Within r²SCAN+rVV10 with HSE06 band edges, a lithium-for-mercury substitution (LiHg) in magnesium mercury sulfide (MgHg₂S₃) in #36 (defect formation energy minimized over growth conditions) (remark: further charges may be stable) is found to have a formation energy with Fermi level in mid gap of 0.32 eV. A dysprosium-for-gallium substitution (DyGa) in Ga₄Sb₃As in #215 (defect formation energy minimized over growth conditions) was studied in r²SCAN+rVV10 with HSE06 band edges, where its formation energy with Fermi level in mid gap equals 2.70 eV. A rubidium antisite on the platinum site (RbPt) in rubidium platinum sulfide (Rb₂Pt₃S₄) in #69 (8e position (0.25, 0.25, 0), grown under conditions most conducive to this defect) was studied in r²SCAN+rVV10 with HSE06 band edges (remark: further charges may be stable), where its formation energy with Fermi level in mid gap equals 2.03 eV. Within r²SCAN with HSE06 band edges, a lithium-for-magnesium substitution (LiMg) in stannite-type Cu₂MgSnS₄ (defect formation energy minimized over growth conditions) is found to have a formation energy with Fermi level in mid gap of 0.17 eV. Within r²SCAN with HSE06 band edges, a nitrogen-for-sulfur substitution (NS) in AgBiSCl₂ in #63 (defect formation energy minimized over growth conditions) is found to have a formation energy with Fermi level in mid gap of 2.93 eV. Te vacancy in Cs2Te3 in Cmc21 (site 8b at 0.25 0.33 0.85, in the growth that favours it most) was studied in r²SCAN+rVV10 with HSE06 band edges, where its formation energy with Fermi level in mid gap equals 0.62 eV. An erbium-for-bismuth substitution (ErBi) in bismuth indium sulfide (BiInS₃) in #11 (defect formation energy minimized over growth conditions) was studied in r²SCAN+rVV10 with HSE06 band edges (remark: further charges may be stable), where its formation energy with Fermi level in mid gap equals 0.17 eV. Within r²SCAN+rVV10 with HSE06 band edges, an arsenic-for-germanium substitution (AsGe) in Ge₂TeSe in #6 (1b (0.46 0.5 0.47), allowed μ_i giving the lowest defect E_form) (remark: further charges may be stable) is found to have a formation energy with Fermi level in mid gap of 0.74 eV. Within r²SCAN with HSE06 band edges, a native aluminum interstitial (Alᵢ) in indium aluminum arsenide (InAl₃As₄) in #215 (defect formation energy minimized over growth conditions) (remark: further charges may be stable) is found to have a formation energy with Fermi level in mid gap of 3.48 eV. A lithium-for-zinc substitution (LiZn) in 15R-ZnS in #160 (3a site (0, 0, 0), most favorable growth conditions for the defect) was studied in r²SCAN with HSE06 band edges (remark: further charges may be stable), where its formation energy with Fermi level in mid gap equals -0.19 eV. Within r²SCAN with HSE06 band edges, a calcium vacancy (VCa) in calcium aluminum tin oxide (Ca₂Al₂Sn₂O₉) in #60 (defect formation energy minimized over growth conditions) is found to have a formation energy with Fermi level in mid gap of 3.02 eV. Within r²SCAN+rVV10 with HSE06 band edges, a fluorine-for-selenium substitution (FSe) in In₂GeSe in #122 (defect formation energy minimized over growth conditions) (remark: further charges may be stable) is found to have a formation energy with Fermi level in mid gap of 1.06 eV. A palladium antisite on the sodium site (PdNa) in sodium palladium oxide (Na₂PdO₂) in #71 (defect formation energy minimized over growth conditions) was studied in r²SCAN with HSE06 band edges, where its formation energy with Fermi level in mid gap equals 1.10 eV. C vacancy in C19H13BrO3S in P-1 (site 2i at 0.1 0.12 0.43, in equilibrium with the phases into which the crystal would decompose) was studied in r²SCAN+rVV10 with HSE06 band edges, where its formation energy with Fermi level in mid gap equals 0.81 eV. Al on Sb's site in orthorhombic Sb2Se3 in Pnma (site 4c at 0.25 0.25 0.44, in the growth that favours it most) was studied in r²SCAN+rVV10 with HSE06 band edges (remark: further charges may be stable; The perfect crystal gains by a distortion that a defect or a carrier set off in another calculation, so it is probably unstable at 0 K, and these numbers are for the undistorted form), where its formation energy with Fermi level in mid gap equals 1.01 eV. Within r²SCAN with HSE06 band edges, Ta on Ti's site in BaTi4O9 in Pmmn (site 4e at 0.25 0.63 0.25, in the growth that favours it most) (remark: further charges may be stable) is found to have a formation energy with Fermi level in mid gap of -1.33 eV. Within r²SCAN with HSE06 band edges, a fluorine-for-oxygen substitution (FO) in molybdenum oxide (MoO₃) in #33 (4a site (0.2, 0.29, 0.46), most favorable growth conditions for the defect) (remark: further charges may be stable) is found to have a formation energy with Fermi level in mid gap of -0.90 eV. Within r²SCAN+rVV10 with HSE06 band edges, Cl on S's site in BaTb2S4 in Pnma (site 4c at 0.48 0.25 0.28, in the growth that favours it most) is found to have a formation energy with Fermi level in mid gap of -0.70 eV. Si vacancy in Li2MgSi in P-43m (in the growth that favours it most) was studied in r²SCAN with HSE06 band edges (remark: further charges may be stable), where its formation energy with Fermi level in mid gap equals 1.36 eV. An oxygen vacancy (VO) in yttrium tungsten oxide (Y₂WO₆) in #19 (4a site (0.08, 0.84, 0.03), most favorable growth conditions for the defect) was studied in r²SCAN with HSE06 band edges (remark: further charges may be stable), where its formation energy with Fermi level in mid gap equals -0.31 eV. A native silicon interstitial (Siᵢ) in orthorhombic MgSiN₂ in #33 (defect formation energy minimized over growth conditions) was studied in r²SCAN with HSE06 band edges, where its formation energy with Fermi level in mid gap equals 7.31 eV. A native cesium interstitial (Csᵢ) in CsOH·2H₂O in #29 (defect formation energy minimized over growth conditions) was studied in r²SCAN with HSE06 band edges, where its formation energy with Fermi level in mid gap equals 1.48 eV. Within r²SCAN+rVV10 with HSE06 band edges, a native magnesium interstitial (Mgᵢ) in calcium magnesium telluride (Ca₅MgTe₆) in #12 (defect formation energy minimized over growth conditions) (remark: further charges may be stable) is found to have a formation energy with Fermi level in mid gap of 1.23 eV. Within r²SCAN+rVV10 with HSE06 band edges, a sulfur vacancy (VS) in barium strontium titanium sulfide (BaSrTiS₄) in #11 (2e position (0.92, 0.25, 0.64), grown under conditions most conducive to this defect) (remark: further charges may be stable) is found to have a formation energy with Fermi level in mid gap of 1.14 eV.